Calculated properties

| formula | space group | functional | formation energy [eV/atom] |
|---|---|---|---|
| Ca2N | R-3m | HSE06+D3(BJ) | -0.8 |
| NbPS | Immm | r2SCAN | -1.0 |
| Y2PtGe2 | P4/mbm | r2SCAN | -1.0 |
| Cu4Au3Ge | P4/mmm | r2SCAN | 0.0 |
| Sc6Ru3Pt2 | Immm | PBEsol | -0.7 |
| V2Co3Ni3 | Pmmm | PET-OMat-S (machine-learned potential) | -0.2 |
| Y2ZrO5 | Pnma | r2SCAN | -3.8 |
| chalcopyrite AgAlSe2 | I-42d | r2SCAN+D3(BJ)-ATM | -0.7 |